Na2PuCl6 in #12 | PBEsol | volume of the unit cell: 504.0 Å³ | number of atoms in the cell: 18
gallium oxide in #148 | MACE-MPA-0 (machine-learned potential) | volume of the unit cell (hexagonal axes, Z = 6): 313.8 Å³
Mg4PtAu in #166 | r2SCAN | volume of the unit cell (hexagonal axes): 377.6 Å³ | number of atoms in the cell: 18
B2 MoW | EAM (force field) | volume of the unit cell: 31.80 Å³ | number of formula units Z: 1
MgRhIr2 in Imm2 | r2SCAN | volume of the unit cell: 114.2 Å³ | number of atoms in the cell: 8
LiAg3TiSe4 in P-43m | PBEsol+U | volume of the unit cell (Z = 1): 222.8 Å³
terbium phosphide in #139 | PBE | volume of the unit cell: 92.42 Å³ | number of formula units Z: 2 | volume per atom: 23.11 Å³
RuAsTe in #14 | r2SCAN | volume of the unit cell (Z = 4): 239.2 Å³ | volume per atom: 19.93 Å³